Calculated properties

r2SCAN run on YbY2RhPd2Pb3 in Amm2 finished: magnetic moment per formula unit = 0.00 μB
PBEsol run on Lu2Co2Ga in Immm finished: magnetic moment per formula unit = 0.00 μB
r2SCAN run on Cu3MoO3 in P2_1/m finished: magnetic moment per formula unit = 0.00 μB
HSE06 run on CaCdO2 in Cmmm finished: magnetic moment per formula unit = 0.00 μB
r²SCAN+rVV10 run on Ba3PuTe4 in Cmmm finished: magnetic moment per formula unit = 5.85 μB
PBEsol run on Ra2CaMoO6 in Fm-3m finished: magnetic moment per formula unit = 0.00 μB
r²SCAN+rVV10 run on Li2CdSe2 in P-4m2 finished: magnetic moment per formula unit = 0.00 μB
r2SCAN run on KCuSnTe2 in Pnma finished: magnetic moment per formula unit = 0.00 μB
r2SCAN run on Zr10Si3Sb3 in P-62m finished: magnetic moment per formula unit = 0.00 μB
LDA run on Ta4FeS8 in F-43m (remark: another spin order may be lower) finished: magnetic moment per formula unit = 4.09 μB
r²SCAN+rVV10 run on PdAlTe2 in I-42d finished: magnetic moment per formula unit = 0.00 μB
HSEsol run on KErS2 in R-3m (remark: not the ground state) finished: magnetic moment per formula unit = 3.0 μB
RPBE run on CoCu in P-3m1 (remark: other calculations of this phase find no net moment) finished: magnetic moment per formula unit = 1.63 μB
r2SCAN run on CaCl2F8 in I422 finished: magnetic moment per formula unit = 0.00 μB
r²SCAN+U run on RaFeO3 in R-3m finished: magnetic moment per formula unit = 2.5 μB
r2SCAN run on Pd3Au7 in P3 finished: magnetic moment per formula unit = 0.00 μB
r²SCAN+U run on Na2UBr6 in P-3m1 finished: magnetic moment per formula unit = 2.00 μB
r²SCAN+rVV10 run on K2ZrF6 in C2/c finished: magnetic moment per formula unit = 0.00 μB
r2SCAN run on Zr9Be8PbSi8Bi in P2/m finished: magnetic moment per formula unit = 0.00 μB
r2SCAN run on La6Bi8O21 in C2/m finished: magnetic moment per formula unit = 0.00 μB
PBEsol+SOC run on V2AgPd5 in I4/mmm (remark: not the ground state) finished: magnetic moment per formula unit = 3.44 μB
r²SCAN+rVV10 run on Bi2SnS5 in Pbam finished: magnetic moment per formula unit = 0.00 μB
PBE+U run on Ca2ZrVO6 in P-1 finished: magnetic moment per formula unit = 0.00 μB
r2SCAN run on β-Zn3(PO4)2 finished: magnetic moment per formula unit = 0.00 μB